First-principles data

[r2SCAN meta-GGA] Ta5VSn2 (space group P-4m2): absolute local spin moment on V including SOC = 1.32 Bohr magnetons
[r²SCAN+U] PbMn(SeO4)2 (space group R32): absolute local spin moment on Mn including SOC = 4.31 Bohr magnetons, net spin moment with SOC = 5.00 μB per formula unit
[r2SCAN meta-GGA] Ti2CoIr2CuGa2 (space group P-4m2): absolute local spin moment on Co including SOC = 1.58 Bohr magnetons
[r²SCAN+U] Ga2UCl6 (space group P21/c): absolute local spin moment on U including SOC = 1.77 Bohr magnetons, net spin moment with SOC = 1.91 μB per formula unit
[r2SCAN meta-GGA] TaVMoFe (space group F-43m): absolute local spin moment on Ta including SOC = 0.28 Bohr magnetons, absolute local spin moment on V including SOC = 1.10 Bohr magnetons, absolute local spin moment on Mo including SOC = 0.34 Bohr magnetons, absolute local spin moment on Fe including SOC = 2.24 Bohr magnetons, net spin moment with SOC = 0.73 μB per formula unit
[r²SCAN+U] Ac2MnIrO8 (space group P-1): absolute local spin moment on Mn including SOC = 2.63 Bohr magnetons, absolute local spin moment on Ir including SOC = 0.40 Bohr magnetons
[r2SCAN meta-GGA] Sc5Co2AuIn2 (space group P4/mbm): absolute local spin moment on Co including SOC = 0.73 Bohr magnetons
[r2SCAN meta-GGA] Hf8Fe2Pt (space group C2/m): absolute local spin moment on Fe including SOC = 0.68 Bohr magnetons
[r²SCAN+rVV10] Sc2IBr3 (space group C2/m): absolute local spin moment on Sc including SOC = 0.58 Bohr magnetons
[r²SCAN+rVV10] AuVTe4 (space group C2/m): absolute local spin moment on V including SOC = 1.94 Bohr magnetons
[r2SCAN meta-GGA] Ce6Am4O19 (space group Cm): absolute local spin moment on Am including SOC = 4.84 Bohr magnetons, net spin moment with SOC = 21.30 μB per formula unit
[r2SCAN meta-GGA] Mn3Pd12Sb (space group P4/mmm): absolute local spin moment on Mn including SOC = 4.19 Bohr magnetons, net spin moment with SOC = 14.69 μB per formula unit